Computed values

Calculations on MnFe4In5O15 [Cmcm] with r2SCAN+U+rVV10 yield a formation energy of -1.9 eV per atom. Calculations on PuMn2 [P63/mmc, hexagonal] with LDA (remark: doubtful) yield a formation energy of -0.1 eV per atom. With r2SCAN+D3(BJ)-ATM, we obtain for Rb4H2O2BrCl [Pm, monoclinic] a formation energy of -1.7 eV per atom. Calculations on TiW3CN3 [P3m1] with RPA@r2SCAN yield a formation energy of -0.4 eV per atom. Calculations on TiRuAs2O8 [Amm2] with GGA-PBEsol yield a formation energy of -1.4 eV per atom. Calculations on PtCu4Ag [C2/m, monoclinic] with PET-OMAD-S (machine-learned potential) yield a formation energy of 0.0 eV per atom. With GGA-PBEsol, we obtain for ordered In0.5Al0.25Ga0.25S0.5Te0.5 [Pm, monoclinic] a formation energy of -0.4 eV per atom. With r²SCAN, we obtain for MgAl2Se4 [I-42m, tetragonal] a formation energy of -1.2 eV per atom.